Formula & Space group & Theory & Result \\
\hline
ordered Mg0.5Zn0.5Te & P3m1 & PBE+D3(BJ) & unit cell volume 121.7 Å³; number of atoms in the cell 4; volume per atom 30.44 Å³ \\
IrBeP & P2_13 & DFT-r2SCAN & unit cell volume 160.8 Å³; number of formula units Z 4 \\
CrRu2Zn & P4/mmm & DFT-r2SCAN & cell volume V 52.36 Å³; number of formula units Z 1; volume per atom 13.09 Å³ \\
Ra2IrH4 & P4_2/mnm & DFT-r2SCAN & conventional cell volume 280.1 Å³; number of formula units Z 2 \\
SiGe & P-3m1 & RPBE & volume of the unit cell 270.8 Å³; number of formula units Z 6 \\
Hg3CdO4 & C2 & r2SCAN+rVV10 & cell volume (16 atoms) 245.1 Å³ \\
InSbTe3 & R3m & r2SCANh & volume of the conventional unit cell (hexagonal axes) 499.3 Å³; number of atoms in the cell 15 \\
Cu2HgSnS2Te2 & Fmm2 & DFT-HSE06 & cell volume V (Z = 4) 827.9 Å³ \\
MgZnSi2As4 & I-4 & DFT-r2SCAN & unit cell volume 358.7 Å³; number of formula units Z 2 \\
HfONH & P-42_1m & r2SCAN+D4 & volume of the conventional unit cell 141.6 Å³; number of formula units Z 4; volume per atom 8.850 Å³ \\
FePt2Be & P4/mmm & DFT-r2SCAN & volume of the unit cell 50.52 Å³; number of formula units Z 1 \\
AgAlP2Se6 & P-31c & r2SCAN+rVV10 & unit cell volume (Z = 2) 469.6 Å³ \\
Ba3Mg2(CO3)4(C2O4) & P-1 & DFT-r2SCAN & unit cell volume 336.4 Å³; number of formula units Z 1; volume per atom 12.46 Å³ \\
CSi7 & I-42m & DFT-r2SCAN & unit cell volume (Z = 2) 274.1 Å³ \\
Sc2Co21B6 & Fm-3m & DFT-r2SCAN & conventional cell volume (Z = 4) 1166 Å³ \\
BeTl2GeTe4 & Fmm2 & DFT-r2SCAN & unit cell volume 2912 Å³; number of atoms in the cell 96 \\